compound; space group; theory; remark; net magnetic moment [μB per formula unit]
iron thiogallate; I4̄; r2SCAN+rVV10; -; 0.00
Cu₇Ge; P6̄m2; r²SCAN; -; 0.00
Bi₂₄HfGeO₄₀; P23; HSEsol; -; 0.00
Ni₂Te; P3̄m1; r2SCAN+rVV10; -; 0.00
CsZnScS₃; Cmcm; r²SCAN; -; 0.00
NbSe₂Cl₂; C2/m; HSE06+D3; -; 0.00
YFe₁₅InSi₁₅O₄₈; P1; r2SCAN+U; the magnetic order is undecided; 4.0
LaCu₃; P2₁/m; r2SCAN+rVV10; -; 0.00
CsVS2; C2/c; MS-PBEl; -; 0.00
SrMgPt; Pnma; r²SCAN; -; 0.00
KOH·4H2O; P1; r2SCAN+rVV10; -; 0.00
Ta₂Ru₅SiB₂; P4/mbm; r²SCAN; -; 0.00
B1 barium sulfide; -; r2SCANh; -; 0.00
CsYTe₄; P4/nbm; r2SCAN+rVV10; -; 0.00
CsAuI2Br; I4/mmm; r2SCAN+rVV10; -; 0.00
HfV; Pm3̄m; WC; another spin order may be lower; 2.06
Pt₂NiGa; I4/mmm; HSE03; other calculations of this phase find no net moment; 1.47
Fe₈Ir; C2/m; EV93; another spin order may be lower; 20.33
In3Te4; R-3m; r2SCAN+rVV10; -; 0.00
CaScCo₄; F4̄3m; r²SCAN; -; 4.9
CuCoC4N4Se4; I-4; HISS; another spin order may be lower; 4.00
K₃BiPu₂Te₆; C2/m; r2SCAN+rVV10; -; 0.00
LuTi₂Mn₃; P4/mmm; GGA-PBEsol; another spin order may be lower; 3.38
HfTi3Mo2; Imm2; GGA-PBE; -; 0.00
Fe₂Ni; I4/mmm; r²SCAN; -; 6.58
Ba4Zr3MnO12; P4/mmm; PBE+U; another spin order may be lower; 3.08
LaPt; Fm-3m; GGA-PBE; -; 0.00
Sr₂FeAlO₆; Fm3̄m; r2SCAN+U; -; 0.00
SrRuFeO₆; P312; B3LYP; other calculations of this phase find no net moment; 6.00
orthorhombic gadolinium indate; -; PBEsol+SOC; other calculations of this phase find no net moment; 6.95
PdNi₂Ga; P4/mmm; GGA-PBEsol; -; 0.77
Sr₂CoPdO₄; Pm; r2SCAN+U; -; 0.00